Calculated properties

## SrCu2O3 (Pmmn), As_O (6-fold site), 1 out of 24
DFT-PBEsol results
cell length a: 3.963 angstrom
lattice parameter b: 11.44 angstrom
unit-cell edge length c: 3.604 angstrom
⟨dNN⟩ (dopant site, 2-fold coordination): 2.198 angstrom
per-atom volume change ΔV/V0: 4.633 %